CuSb2VO6 (space group P2_1/c)
functional: PBE+U
conventional cell volume (Z = 2): 305.0 Å³
volume per atom: 15.25 Å³

TlBaAg2Cu2Se4 (space group Cmm2)
functional: r2SCAN
unit cell volume: 463.0 Å³
number of formula units Z: 2